Within r2SCAN meta-GGA, the 193Ir Mössbauer spectrum of BaIr$_{2}$GaP (space group I4mm) is found to have an isomeric shift of iridium referred to Ir metal of -0.46 mm/s.
Within r2SCAN meta-GGA, the 193Ir Mössbauer spectrum of Ta$_{2}$IrGa$_{3}$ (space group P6$_{3}$/mmc) is found to have an isomeric shift of iridium referred to Ir metal of -0.09 mm/s.
Within r2SCAN meta-GGA, the 193Ir Mössbauer spectrum of FeCoIrZn (space group F-43m) is found to have an isomeric shift of iridium referred to Ir metal of 0.07 mm/s and a quadrupole splitting (QS) at the Ir site of 0.00 mm/s.
The 193Ir Mössbauer spectrum of La$_{6}$RhIrPt$_{2}$ (space group R3) was studied in r2SCAN meta-GGA, where its isomeric shift of iridium referred to Ir metal equals 3.63 mm/s.
The 193Ir Mössbauer spectrum of La$_{2}$YMg$_{3}$Ir$_{2}$Pt (space group Amm2) was studied in r2SCAN meta-GGA, where its isomeric shift of iridium referred to Ir metal equals 2.29 mm/s.
The 193Ir Mössbauer spectrum of SrTiIrO$_{6}$ (space group P312) was studied in r2SCAN meta-GGA, where its isomeric shift of iridium referred to Ir metal equals 0.85 mm/s.
The 193Ir Mössbauer spectrum of FeRh$_{5}$Ir$_{2}$ (space group I4/mmm) was studied in r2SCAN meta-GGA, where its isomeric shift of iridium referred to Ir metal equals 0.58 mm/s.
The 193Ir Mössbauer spectrum of FeNi5Ir2 (space group Pbam) was studied in r2SCAN meta-GGA, where its isomeric shift of iridium referred to Ir metal equals 0.68 mm/s.
Within r2SCAN meta-GGA, the 193Ir Mössbauer spectrum of BaIrTeO$_{6}$ (space group P312) is found to have an isomeric shift of iridium referred to Ir metal of -0.98 mm/s.
The 193Ir Mössbauer spectrum of SrIrSi$_{2}$ (space group Cmcm) was studied in r2SCAN meta-GGA, where its isomeric shift of iridium referred to Ir metal equals 1.10 mm/s.